With PBEsol+DMFT, we obtain for MgMo₂O₄ (magnesium molybdenum oxide) (Fd3̄m) (at 12 gigapascals) a γel of 3.794 mJ/(mol K²). Calculations on amorphous Hf65Pb25Si10 oxide with r2SCAN+rVV10 (remark: a learned potential made the glass) yield a phonon entropy at 300 K of 2.72 k_B per atom and a zero-point vibrational energy of 65.7 meV atom⁻¹.